According to r²SCAN, a pair made of Si-site P and Si-site P in 3C-SiC (F-43m) has a minimum energy found with respect to the nearest pair for charge +2 and defect–defect distance 4.36 Å of -0.17 eV.